First-principles data

Cr1 F6 Sb1 in R-3 | HSE06 hybrid DFT (remark: doubtful: it relaxed to a cell whose proportions differ from the given one's by over 8%) | cell volume (hexagonal axes): 393.4 Å³ | number of formula units Z: 3
Rh1 Ru1 Si2 Sr2 in P-4m2 | PET-MAD-S 1.6 (machine-learned potential) | unit cell volume: 138.2 Å³ | number of atoms in the cell: 6
Li1 N16 Ti8 Zn7 in P1 | r2SCAN meta-GGA | unit cell volume (32 atoms): 382.7 Å³
Ag3Zn3Ge2 in Pmm2 | r²SCAN+D3(BJ)-ATM | unit-cell volume: 130.4 Å³ | number of atoms in the cell: 8 | volume per atom: 16.31 Å³
Au1 Ga12 Pt1 Sr2 in I4/mmm | DFT (PBEsol) | volume of the conventional unit cell (32 atoms): 621.6 Å³
Cd1 F7 Tl1 V1 in Cmcm | PBE+U | conventional cell volume (Z = 4): 621.6 Å³
Ge1 Pb2 Sn1 in P-4m2 | DFT-LDA | volume of the unit cell: 133.5 Å³ | number of formula units Z: 1
Mo1 O3 in R3c | r²SCAN+U | unit cell volume (hexagonal axes, Z = 6): 322.6 Å³
SnGe4 in R3m | GFN1-xTB (tight binding) | cell volume V (hexagonal axes): 775.9 Å³ | number of atoms in the cell: 30
Co1 F4 in P-1 | r²SCAN+U | volume of the unit cell: 174.3 Å³ | number of formula units Z: 3
Ag1 Al1 Ta1 in P4/nmm | r2SCAN meta-GGA | unit cell volume (Z = 2): 102.6 Å³
As2 Bi1 Sc3 in P63/mmc | DFT (PBEsol) | volume of the unit cell: 261.6 Å³ | number of atoms in the cell: 12
Hf1 Nb1 Si2 in Immm | PET-OMat-S (machine-learned potential) | cell volume V (Z = 2): 134.5 Å³ | volume per atom: 16.81 Å³
Ag1 O3 Rb1 Sn2 in R-3m | r2SCAN meta-GGA | unit cell volume (hexagonal axes): 427.6 Å³ | number of formula units Z: 3
Ba1 Hf2 O6 Sr1 in P4/mmm | DFT (PBEsol) | unit cell volume (10 atoms): 139.9 Å³ | volume per atom: 13.99 Å³
Rh1 Ta4 in I4/m | PET-MAD-S 1.6 (machine-learned potential) | unit cell volume: 170.7 Å³ | number of formula units Z: 2
Ag2 Cl3 Na1 in I4/mmm | HSE06 hybrid DFT | volume of the unit cell (12 atoms): 265.9 Å³
Ca4SnAs in P4/mmm | r2SCAN meta-GGA | unit-cell volume: 191.1 Å³ | number of formula units Z: 1
γ-CsPbI3 in Pnma | r2SCAN meta-GGA | unit-cell volume: 932.0 Å³ | number of formula units Z: 4
hcp Ag | HSE06 hybrid DFT | volume of the unit cell: 35.48 Å³ | number of atoms in the cell: 2
Bi1 Ca1 Sc3 Te4 in P2/m | r2SCAN meta-GGA | volume of the conventional unit cell (18 atoms): 554.2 Å³
Cd7CoCr22S40 in Cm | r2SCAN meta-GGA | unit cell volume (Z = 2): 2643 Å³
Mg1 O3 Zn2 in P3m1 | PET-OMat-S+D3(BJ) (machine-learned potential) | unit cell volume: 72.33 Å³ | number of atoms in the cell: 6
Ga2 Mg1 N4 Zr1 in Pc | r2SCAN meta-GGA | volume of the unit cell (Z = 2): 202.7 Å³